Calculated properties

| compound | symmetry | theory | wavelength (dip in reflectance) [nm] | reflectance (dip in reflectance) [%] |
|---|---|---|---|---|
| ZrAg2Zn | P4mm | r²SCAN | 400 | 38 |
| ScNiAl3 | Pnma | r²SCAN | 560 | 49 |
| Sr2Mg4InGe3 | P-4m2 | r²SCAN | 630 | 39 |
| LaRuGa3 | Pm-3m | r²SCAN | 540 | 40 |
| BaAgS5 | C2/c | r2SCAN+rVV10 | 680 | 13 |
| TaIr | Pmma | r²SCAN | 690 | 50 |
| Ti2NbAlC | P4/mmm | r²SCAN | 690 | 42 |
| La5Sn3O | P63/mcm | r²SCAN | 670 | 41 |